{"compound": "Y6FeSn2", "space_group": "P-62m", "method": "r²SCAN", "total DOS at the Fermi energy calculated with SOC [per eV per atom]": 0.33}
{"compound": "Ba4SbAs2", "space_group": "I-42d", "method": "r2SCAN+rVV10", "total DOS at the Fermi energy calculated with SOC [per eV per atom]": 0.96}
{"compound": "NaAg2TeCl8", "space_group": "P2/m", "method": "r2SCAN+rVV10", "total DOS at the Fermi energy calculated with SOC [per eV per atom]": 0.22}
{"compound": "HfCr2Pt9", "space_group": "P4/mmm", "method": "r²SCAN", "total DOS at the Fermi energy calculated with SOC [per eV per atom]": 0.95, "SOC-corrected cohesive energy [eV/atom]": 5.53}
{"compound": "La3Sb3N", "space_group": "C2/m", "method": "r2SCAN+rVV10", "total DOS at the Fermi energy calculated with SOC [per eV per atom]": 0.30}
{"compound": "AuAs3", "space_group": "Pmm2", "method": "r²SCAN", "total DOS at the Fermi energy calculated with SOC [per eV per atom]": 0.31}
{"compound": "FeRh6Ir5", "space_group": "Immm", "method": "r²SCAN", "total DOS at the Fermi energy calculated with SOC [per eV per atom]": 1.01, "SOC-corrected cohesive energy [eV/atom]": 5.73}
{"compound": "YAuIn2", "space_group": "I4/mmm", "method": "r²SCAN", "total DOS at the Fermi energy calculated with SOC [per eV per atom]": 0.34}
{"compound": "SiTe", "space_group": "R-3m", "method": "r2SCAN+rVV10", "total DOS at the Fermi energy calculated with SOC [per eV per atom]": 0.06}
{"compound": "Ta2V3Ni", "space_group": "R-3m", "method": "r²SCAN", "total DOS at the Fermi energy calculated with SOC [per eV per atom]": 1.06, "SOC-corrected cohesive energy [eV/atom]": 5.74}
{"compound": "Y5Ag2Sb", "space_group": "I4/mcm", "method": "r²SCAN", "total DOS at the Fermi energy calculated with SOC [per eV per atom]": 0.85}
{"compound": "YIr2B2", "space_group": "Fddd", "method": "r²SCAN", "total DOS at the Fermi energy calculated with SOC [per eV per atom]": 0.42, "SOC-corrected cohesive energy [eV/atom]": 6.68}